Simulation summary

We ran r²SCAN+rVV10 on ThRb2I2Cl4 (I4/mmm) and found that its unit-cell volume (18 atoms) is 664.9 Å³ and its volume per atom is 36.94 Å³. We ran DFT-r2SCAN on Li6Ge2O7 (C2/c) and found that its unit-cell volume is 508.2 Å³ and its number of formula units Z is 4. We ran r²SCAN+U on Cu3CdTi4O12 (Im-3) and found that its unit-cell volume (Z = 2) is 404.8 Å³. When WBSeS2 (R3m) is calculated with HSE06+D3, the unit-cell volume (hexagonal axes, Z = 6) is 484.5 Å³. We ran PBE+D3(BJ) on Ta2PdS6 (C2/m) and found that its unit-cell volume (Z = 2) is 336.2 Å³. When CoPS (P2_13) is calculated with DFT-PBE, the unit-cell volume (Z = 4) is 158.9 Å³. When PtZn15O16 (Cm) is calculated with DFT-r2SCAN, the unit-cell volume (Z = 2) is 766.7 Å³. We ran PET-OMat-S (machine-learned potential) on 36R-ZnS and found that its unit-cell volume (hexagonal axes) is 1455 Å³ and its number of formula units Z is 36. When BaRhSb2 (Cmcm) is calculated with DFT-PBEsol, the unit-cell volume is 423.4 Å³ and the number of atoms in the cell is 16. When Ni3Nb2Si (P2_1/m) is calculated with DFT-r2SCAN, the unit-cell volume (12 atoms) is 158.6 Å³. We ran DFT-PBEsol on W2ZrO8 (C2/c) and found that its unit-cell volume (44 atoms) is 558.3 Å³. We ran r²SCAN+U+rVV10 on NaNi2AlO6 (Pnma) and found that its unit-cell volume (Z = 8) is 725.6 Å³. We ran DFT-r2SCAN on Na3PO4 (Pmn2_1) and found that its unit-cell volume (Z = 2) is 216.8 Å³ and its volume per atom is 13.55 Å³. We ran rVV10 on skutterudite CoP3 and found that its unit-cell volume is 475.5 Å³ and its number of formula units Z is 8. We ran DFT-r2SCAN on Lu2NbO6H (P-1) and found that its unit-cell volume is 892.8 Å³, its number of atoms in the cell is 80 and its volume per atom is 11.16 Å³. We ran SevenNet-l3i5 (machine-learned potential) on Ti2W (I4/mmm) and found that its unit-cell volume is 96.62 Å³ and its number of atoms in the cell is 6. When SnCdCu2O4 (C2/m) is calculated with PBEsol+U, the unit-cell volume is 221.2 Å³ and the number of atoms in the cell is 16. We ran MACE-MPA-0+D3(BJ) (machine-learned potential) on Ti2ZrBa3O9 (Amm2) and found that its unit-cell volume is 409.3 Å³ and its number of formula units Z is 2. When Cs2PdTe2 (Immm) is calculated with DFT-r2SCAN, the unit-cell volume is 391.2 Å³, the number of formula units Z is 2 and the volume per atom is 39.12 Å³. We ran DFT-PBEsol on Li3PTeSe3 (Cm) and found that its unit-cell volume is 379.7 Å³ and its number of formula units Z is 2. When SnHg2GeSb4 (I-4) is calculated with DFT-r2SCAN, the unit-cell volume is 531.5 Å³ and the number of formula units Z is 2. We ran DFT-r2SCAN on PtIrSi2 (Pm) and found that its unit-cell volume is 234.7 Å³ and its number of atoms in the cell is 16. We ran DFT-PBE on SrSeO3 (P2_1/m) and found that its unit-cell volume (10 atoms) is 161.1 Å³. We ran DFT-r2SCAN on Cu5Ir (R32) and found that its unit-cell volume (hexagonal axes, Z = 3) is 217.4 Å³. We ran DFT-r2SCAN on Co4PtPdFe4Mn2 (C2/m) and found that its unit-cell volume (Z = 2) is 304.7 Å³. We ran DFT-r2SCAN on Sn3Hf8ScB12 (P-3m1) and found that its unit-cell volume is 630.2 Å³ and its number of formula units Z is 2. When In3AlP4 (Pm) is calculated with DFT-PBEsol, the unit-cell volume is 192.2 Å³, the number of atoms in the cell is 8 and the volume per atom is 24.02 Å³. When Al2HgC2 (P-3m1) is calculated with DFT-PBEsol, the unit-cell volume (Z = 1) is 64.94 Å³. When Ni3Nb (Pmmn) is calculated with DFT-HSE06, the unit-cell volume (8 atoms) is 95.52 Å³. When Fe3GaGe2 (P6/mmm) is calculated with DFT-r2SCAN, the unit-cell volume (Z = 1) is 87.18 Å³. We ran DFT-r2SCAN on Hg3Ti7C6 (P-3m1) and found that its unit-cell volume is 203.7 Å³, its number of atoms in the cell is 16 and its volume per atom is 12.73 Å³. When Pd3AgTa2 (Pm) is calculated with DFT-r2SCAN, the unit-cell volume is 95.60 Å³ and the number of atoms in the cell is 6.